First-principles data

We ran r2SCAN+rVV10 on the CsCdAuS$_{2}$ (111) surface (Cmme) (terminated by half a plane of Cs, with half a plane of Au, half a plane of Cs and Cd beneath, from the bulk band edges) and found that its valence band maximum below the vacuum level is 4.43 eV.

When Ca$_{2}$GeB$_{2}$O$_{7}$ (P$\bar{4}$2$_{1}$m) is calculated with r2SCAN, the ε$_{s}$ is 9.7.

We ran SevenNet-0 (machine-learned potential) on MgCd4O5 (I4/m) (+1% biaxial strain in the (100) plane) (remark: without LO-TO splitting) and found that its highest Γ-point phonon frequency is 411 cm⁻¹.

When Co2Se3S (C2/m) is calculated with r2SCAN+rVV10, the S-site V$_{zz}$ is 1.93 ×10²¹ V/m², the EFG asymmetry parameter η at the S site is 0.42, the S NQCC (absolute value) is 3.24 MHz and the highest zero-field quadrupole resonance frequency of the S nuclei is 1.66 MHz.